La6Bi2SbTe3 (space group C2/m), 121Sb Mössbauer spectrum; r²SCAN+rVV10; Sb IS vs. InSb: 1.22 mm/s; signed quadrupole coupling constant (QCC) of Sb: -0.66 mm/s; EFG tensor eigenvalue Vzz for Sb: 1.51 ×10²¹ V/m²; quadrupole asymmetry parameter for antimony: 0.30
La4SnSb2 (space group I-42d, No. 122), 121Sb Mössbauer spectrum; r²SCAN+rVV10; Sb IS vs. InSb: 1.22 mm/s; signed quadrupole coupling constant (QCC) of Sb: -3.22 mm/s; EFG tensor eigenvalue Vzz for Sb: 7.35 ×10²¹ V/m²; quadrupole asymmetry parameter for antimony: 0.21
Zr5AlSb3 (space group P63/mcm), 121Sb Mössbauer spectrum; r²SCAN; Sb IS vs. InSb: 1.89 mm/s; signed quadrupole coupling constant (QCC) of Sb: 2.82 mm/s; EFG tensor eigenvalue Vzz for Sb: -6.42 ×10²¹ V/m²; quadrupole asymmetry parameter for antimony: 0.37
ZrTiSbAs (space group P-3m1, No. 164), 121Sb Mössbauer spectrum; r²SCAN; Sb IS vs. InSb: 1.21 mm/s; signed quadrupole coupling constant (QCC) of Sb: 2.07 mm/s; EFG tensor eigenvalue Vzz for Sb: -4.71 ×10²¹ V/m²; quadrupole asymmetry parameter for antimony: 0.00
Ac2InSbO7 (space group Imma, No. 74), 121Sb Mössbauer spectrum; r²SCAN; Sb IS vs. InSb: 7.50 mm/s; signed quadrupole coupling constant (QCC) of Sb: -5.68 mm/s; EFG tensor eigenvalue Vzz for Sb: 13.0 ×10²¹ V/m²; quadrupole asymmetry parameter for antimony: 0.20
Rh3Zn3Sb (space group R-3m), 121Sb Mössbauer spectrum; r²SCAN; Sb IS vs. InSb: 2.54 mm/s; signed quadrupole coupling constant (QCC) of Sb: -3.73 mm/s; EFG tensor eigenvalue Vzz for Sb: 8.51 ×10²¹ V/m²; quadrupole asymmetry parameter for antimony: 0.00
NaBa3SbS6 (space group R-3c, No. 167), 121Sb Mössbauer spectrum; r²SCAN+rVV10; Sb IS vs. InSb: 3.11 mm/s; signed quadrupole coupling constant (QCC) of Sb: 0.15 mm/s; EFG tensor eigenvalue Vzz for Sb: -0.34 ×10²¹ V/m²; quadrupole asymmetry parameter for antimony: 0.00
Cs2RbSnSb2 (space group Ibam, No. 72), 121Sb Mössbauer spectrum; r²SCAN+rVV10; Sb IS vs. InSb: -0.01 mm/s; signed quadrupole coupling constant (QCC) of Sb: 12.94 mm/s; EFG tensor eigenvalue Vzz for Sb: -29.5 ×10²¹ V/m²; quadrupole asymmetry parameter for antimony: 0.59
Y6Ge2SbSe3 (space group C2/m, No. 12), 121Sb Mössbauer spectrum; r²SCAN+rVV10; Sb IS vs. InSb: 1.60 mm/s; signed quadrupole coupling constant (QCC) of Sb: -0.92 mm/s; EFG tensor eigenvalue Vzz for Sb: 2.09 ×10²¹ V/m²; quadrupole asymmetry parameter for antimony: 0.31
Pd2SbTe (space group P-6m2, No. 187), 121Sb Mössbauer spectrum; r²SCAN; Sb IS vs. InSb: -1.61 mm/s; signed quadrupole coupling constant (QCC) of Sb: -4.51 mm/s; EFG tensor eigenvalue Vzz for Sb: 10.3 ×10²¹ V/m²; quadrupole asymmetry parameter for antimony: 0.00
AuSbAs2 (space group C2/m, No. 12), 121Sb Mössbauer spectrum; r²SCAN; Sb IS vs. InSb: -2.96 mm/s; signed quadrupole coupling constant (QCC) of Sb: 5.46 mm/s; EFG tensor eigenvalue Vzz for Sb: -12.5 ×10²¹ V/m²; quadrupole asymmetry parameter for antimony: 0.27